Simulation summary

Crystal & Symmetry & System & Theory & Remark & Result \\
\hline
NaOsO3 & Pnma & - & r2SCAN+D3 & in its own antiferromagnetic order & magnetic moment 0.00 μB per atom \\
BiRuS (bismuth ruthenium sulfide) & P21/c & - & r²SCAN & - & highest phonon frequency 397 cm-1; mean phonon frequency 205 cm-1; Debye temperature of the mean phonon frequency 393 K; widest phonon gap 33 cm-1; zero point energy 38.1 meV/atom; isochoric specific heat at 298 K 0.199 J/(g K) \\
MgMoN2 (magnesium molybdenum nitride) & P63/mmc & - & HSE06 + SOC & - & undoped Seebeck coefficient (c, 900 K) 786 μV/K \\
C15H10F6S2 & P-1 & - & r2SCAN+rVV10 & - & nearest neighbours (C–H) 1.08 Å; nearest neighbours (C–F) 1.34 Å; nearest neighbours (C–C) 1.36 Å; nearest neighbours (C–S) 1.71 Å \\
YbHgSn intermetallic & P63mc & +1% biaxial strain in the (0001) plane & MACE-MPA-0 (machine-learned potential) & - & volume 26.2 Å³ per atom \\
C9H8ClNO3 & P-1 & at 6 GPa & TASK & - & electron effective mass 2.73 electron masses \\
SrZnBi2 intermetallic & I4/mmm & p-type conduction & HSE06 + SOC & - & Seebeck coefficient at 900 K (doping 1e+18 per cm³) -43 μV/K; Seebeck coefficient at 900 K (doping 1e+19 per cm³) -42 μV/K; Seebeck coefficient at 900 K (doping 1e+20 per cm³) -31 μV/K; Seebeck coefficient at 900 K (doping 1e+21 per cm³) 38 μV/K \\
pucherite (bismuth vanadate) & - & at 300 K & r²SCAN & - & median speed (heat carriers along the best direction) 1.5 km/s; median lifetime (heat carriers along the best direction) 0.63 ps \\
AgScSnS3 (silver scandium tin sulfide) & Pnma & - & r²SCAN & - & electron mass (along c) 0.87 m_e; electron mass (along b) 1.0 m_e; electron mass (along a) 1.4 m_e \\
In3Al2N5 (indium aluminum nitride) & I-4m2 & - & r²SCAN & - & lattice constant a 3.338 Å; lattice constant c 23.89 Å \\
Ag2SiTe3 & P21/c & (010) surface, 3.6 Å film & HSE06 & - & surface ionization energy 5.71 eV \\
Ba2LuO4 (barium lutetium oxide) & I4/mmm & - & r²SCAN & - & daylight through a 10 nm film 96 %; width of hyperbolic range 0.50 eV; mean interband ε2 from 800 to 2500 nm 4.0 \\
Fe2NiSi (iron nickel silicide) & I4/mmm & - & r²SCAN & - & permittivity at 633 nm (ε1) -5.7; permittivity at 633 nm (ε2) 22 \\
TlAgPb2Cl6 (thallium silver lead chloride) & R3 & - & r2SCAN+rVV10 & - & calculated least direct gap 3.57 eV; calculated band gap with spin-orbit coupling 2.64 eV \\
Dion–Jacobson layered perovskite CsBa2Ta3O10 & - & - & r²SCAN & - & electrons per atom (filled shells, O 2p) 5.0; band centre from the valence band top (filled shells, O 2p) -2.07 eV \\
CsCl-type YIn & - & - & r²SCAN & - & shear modulus 23.2 GPa; Young's modulus 61.9 GPa; Poisson ratio 0.33; density 6.39 g/cm³; universal anisotropy index 6.3 \\
AlN(10-10) [P63mc] on top of MgCN2(01-12) [R-3m] & - & - & r2SCAN+rVV10 with HSE06 band edges & - & valence offset (film less substrate) -0.18 eV; conduction offset (film less substrate) 0.44 eV \\
olivine iron germanium sulfide & - & - & r²SCAN & - & Neel temperature 175 K; mean field temperature 285 K; Curie Weiss temperature -420 K; magnon bandwidth 57 meV \\
PbGeSbO6 & P-31c & - & r²SCAN & - & nearest neighbours (Ge–O) 1.90 Å; nearest neighbours (Sb–O) 1.98 Å; nearest neighbours (Pb–O) 2.38 Å \\
La3SnO6 (lanthanum tin oxide) & R-3 & Na interstitial defect (Na_i) & r2SCAN, against HSE06's band edges & - & defect's donor level, below the conduction-band bottom 1.50 eV; defect's acceptor level, above the valence-band top 2.01 eV; defect's deepest level, from the nearer band edge 1.50 eV \\
distorted perovskite calcium hafnium sulfide & - & - & r²SCAN & - & vibrational free energy (50 K) 36 meV/atom; vibrational free energy (100 K) 32 meV/atom; vibrational free energy (200 K) 15 meV/atom; vibrational free energy (298 K) -12 meV/atom; vibrational free energy (600 K) -138 meV/atom; vibrational free energy (1000 K) -364 meV/atom \\
FeCo4Ga5 intermetallic & R-3m & - & r²SCAN & - & formation energy -0.13 eV per atom \\
Sr3BiN(110) [Pm-3m] with a RbI(110) [Fm-3m] overlayer, coincidence cell 2 & - & - & r2SCAN+rVV10 & - & work of separation 0.553 J/m²; shortest distance across 3.53 Å; interface dipole -0.459 eV \\
RbPd2Se3 (rubidium palladium selenide) & P-3m1 & - & r2SCAN+rVV10 & - & energy above hull 8 meV/atom; cohesive energy 3.65 eV/atom; density 5.64 g/cm³ \\